Compound & Space group & Case & Functional & Binding energy shift [eV] & Initial state part of the shift [eV] & Screening part of the shift [eV] \\
\hline
Ag$_3$SbBr$_2$F$_6$ & C2/m, No. 12 & F 1s XPS peak, reference: LiF, in space group 225 & r2SCAN & 2.83 & 4.24 & -1.41 \\